DFT results

tetragonal GeN8Y6Zn in P-42m, Si_Ge center, 1 in 4 by DD-PBE0 => calculated largest energy gap near the Fermi level 1.514 eV, calculated E_LUMO − E_HOMO 1.514 eV